crystal, symmetry, system, theory, remark, result, lab value
In2Ga2S3Te, P3m1, -, r2SCAN+D3(BJ), -, lowest zone-center optical phonon frequency (negative if imaginary) 19.70 cm⁻¹, -
hexagonal Gd2O2S, P-3m1, -, SevenNet-0 (machine-learned potential), -, lowest zone-center optical phonon frequency (negative if imaginary) 93.19 cm⁻¹, -
hexagonal MoP, -, under +4.5% shear between [0001] and [11-20], r²SCAN, -, lowest zone-center optical phonon frequency (negative if imaginary) 362.7 cm⁻¹; EPC constant λ 0.288; electron MFP at 300 K 10.24 nm, -
ScRhPdCd, F-43m, with the lattice vectors of ScRhNiCd, HISS, -, lowest zone-center optical phonon frequency (negative if imaginary) 164.1 cm⁻¹, -
monoclinic HfO2, P2_1/c, under +3.38% shear between [001] and [010], r²SCAN, -, lowest zone-center optical phonon frequency (negative if imaginary) 109.2 cm⁻¹; average ε∞ 4.539; directionally averaged long-wavelength refractive index 2.131, "HfO2 (monoclinic, P21/c): refractive index = 1.88 (film, at 630 nm, sputtered 120 min, 410 nm thick, spectrophotometry); unstrained HfO2 (phase not stated): electronic permittivity = 4 (from refractive index squared)"
HfNbCr4, F-43m, +1.5% biaxial strain in the (110) plane, MACE-MPA-0 (machine-learned potential), -, lowest zone-center optical phonon frequency (negative if imaginary) 136.7 cm⁻¹, -
CsKPdC2, P3m1, -, MACE-MPA-0 (machine-learned potential), -, lowest zone-center optical phonon frequency (negative if imaginary) 27.30 cm⁻¹, -
Ir2PtNi, I-4m2, -, HSE, -, lowest zone-center optical phonon frequency (negative if imaginary) 141.6 cm⁻¹, -
ZnSb2Se, R3m, -, r2SCAN+D3(BJ), -, lowest zone-center optical phonon frequency (negative if imaginary) 36.34 cm⁻¹, -
Y2BiO2, I4/mmm, +1.5% strain applied along the [100] axis, HSE, -, lowest zone-center optical phonon frequency (negative if imaginary) 57.09 cm⁻¹, -
Mg3Y3CuSi2, P-62m, -, PET-MAD-S 1.6 (machine-learned potential), -, lowest zone-center optical phonon frequency (negative if imaginary) 124.7 cm⁻¹, -
Ti2TaAl, Fm-3m, -, MACE-MPA-0 (machine-learned potential), -, lowest zone-center optical phonon frequency (negative if imaginary) 161.4 cm⁻¹, -
C14H12F12I2N2, P-1, at 4 GPa, rVV10, -, lowest zone-center optical phonon frequency (negative if imaginary) 46.52 cm⁻¹, -
InAlS2, Cm, -, r2SCAN+rVV10, -, lowest zone-center optical phonon frequency (negative if imaginary) 32.37 cm⁻¹, -
VZnBr4, C2/m, -, HSE06+D3(BJ), not the ground state, lowest zone-center optical phonon frequency (negative if imaginary) 75.31 cm⁻¹, -
ScAsS2, P1, -, GGA-PBEsol, -, lowest zone-center optical phonon frequency (negative if imaginary) 64.54 cm⁻¹, -